Simulation summary

When ScAsS4 (space group I-4) is calculated with WC, the effective mass of electrons is 0.94 m0.

We ran r²SCAN+rVV10 on xilingolite (Pb$_3$Bi$_2$S$_6$) and found that its effective mass of electrons is 0.24 m0.

We ran r²SCAN+rVV10 on cesium erbium scandium telluride (Cs$_3$ErSc$_2$Te$_6$) (space group No. 12) and found that its effective mass of electrons is 0.56 m0.

When gallium aluminum vanadium oxide (GaAlV$_2$O$_6$) (space group No. 146) is calculated with r²SCAN+U, the effective mass of electrons is 6.70 m0.